rhombohedral ReV3Ta2 in R-3m by DFT-PBEsol → elastic stiffness coefficient c33 398.4 GPa, elastic stiffness coefficient c44 113.2 GPa, VRH Poisson's ratio 0.315, polycrystalline longitudinal sound velocity 5.435 km/s, transverse sound velocity vt of the polycrystalline aggregate 2.826 km/s, elastic Debye temperature θD 382.0 K